Calculations on MoWNb2S4Se4 (space group Pmm2) with HSE06+D3(BJ) yield a conventional cell volume of 222.3 Å³ and a number of formula units Z of 1. With HSE06, we obtain for PdV (space group No. 10) a conventional cell volume (2 atoms) of 27.46 Å³. With r2SCAN, we obtain for vacancy-ordered double perovskite Cl6Rb2Zr a conventional cell volume (Z = 4) of 1066 Å³. Calculations on BeGa2Se4 (space group I-4) with r²SCAN+rVV10 yield a conventional cell volume of 308.3 Å³, a number of formula units Z of 2 and a volume per atom of 22.02 Å³. With PBEsol, we obtain for CrNi4Pd (space group No. 216) (remark: not the ground state) a conventional cell volume (24 atoms) of 277.1 Å³ and a volume per atom of 11.54 Å³. Calculations on S2Ti (space group No. 186) with r²SCAN+D3(BJ) yield a conventional cell volume (6 atoms) of 116.2 Å³. With AM05, we obtain for half-Heusler NiSbTi a conventional cell volume (12 atoms) of 203.1 Å³ and a volume per atom of 16.93 Å³. With MACE-MPA-0 (machine-learned potential), we obtain for GaInTe3 (space group No. 194) a conventional cell volume (10 atoms) of 327.2 Å³. With PBEsol, we obtain for BCoFe (space group No. 46) a conventional cell volume of 102.5 Å³, a number of atoms in the cell of 12 and a volume per atom of 8.544 Å³. Calculations on Pd (space group No. 225) with PBEsol yield a conventional cell volume (4 atoms) of 58.39 Å³. With OFR2, we obtain for GaMo4S8 (space group F-43m) a conventional cell volume of 919.4 Å³ and a number of atoms in the cell of 52. Calculations on AuCuHfNi (space group No. 47) with LDA yield a conventional cell volume (4 atoms) of 57.69 Å³ and a volume per atom of 14.42 Å³. With LAK, we obtain for Fe2Mg2Y (space group No. 139) a conventional cell volume (10 atoms) of 207.3 Å³ and a volume per atom of 20.73 Å³. With r²SCAN+U, we obtain for Y4NiMn3O12 (space group P-1) a conventional cell volume (Z = 1) of 221.8 Å³. With PBEsol, we obtain for HgAl2Te4 (space group I-4) a conventional cell volume (Z = 2) of 442.4 Å³. Calculations on LiPZn (space group No. 115) with r2SCAN yield a conventional cell volume (Z = 4) of 194.0 Å³ and a volume per atom of 16.17 Å³. With r²SCAN+rVV10, we obtain for C8H8Cl3N3O4S2 (space group No. 2) a conventional cell volume (Z = 2) of 660.8 Å³. Calculations on NiPd2Sc3 (space group No. 164) with r2SCAN yield a conventional cell volume (Z = 2) of 206.0 Å³. With r²SCAN+rVV10, we obtain for Ag2HgS3SiTe (space group No. 8) a conventional cell volume of 379.8 Å³ and a number of formula units Z of 2. Calculations on Cu3K3S7Th2 (space group No. 63) with r²SCAN+rVV10 yield a conventional cell volume (Z = 4) of 1385 Å³. With PET-OMAD-S (machine-learned potential), we obtain for Ge8MoW3 (space group No. 71) a conventional cell volume of 357.0 Å³ and a number of atoms in the cell of 24. With r²SCAN+rVV10, we obtain for Nb3P4 (space group No. 5) a conventional cell volume of 250.9 Å³ and a number of formula units Z of 2. With PBEsol, we obtain for CSi (space group No. 156) a conventional cell volume (8 atoms) of 85.22 Å³. Calculations on LaN (space group No. 59) with r2SCAN yield a conventional cell volume of 74.80 Å³ and a number of atoms in the cell of 4. Calculations on Mg2OsSc3 (space group No. 65) with r2SCAN yield a conventional cell volume (Z = 4) of 499.2 Å³. Calculations on CaNiSn (space group No. 129) with PBEsol yield a conventional cell volume of 131.0 Å³ and a number of atoms in the cell of 6. With HSE06, we obtain for Fe3Pt2Rh (space group No. 156) a conventional cell volume of 84.31 Å³ and a number of formula units Z of 1. Calculations on BaCa2O18Sn3Te3 (space group No. 149) with r2SCAN yield a conventional cell volume of 383.9 Å³ and a number of formula units Z of 1. Calculations on La6S2SeTe3 (space group No. 12) with PET-MAD-S 1.6 (machine-learned potential) yield a conventional cell volume of 722.2 Å³ and a number of atoms in the cell of 24. With r2SCAN, we obtain for CuO3V (space group No. 161) a conventional cell volume (hexagonal axes, Z = 6) of 297.0 Å³. With RPBE+D3, we obtain for LiAlSi (space group P4/nmm) a conventional cell volume (6 atoms) of 104.9 Å³. With MACE-MPA-0 (machine-learned potential), we obtain for Ge3InO (space group Cmcm) a conventional cell volume (20 atoms) of 392.8 Å³.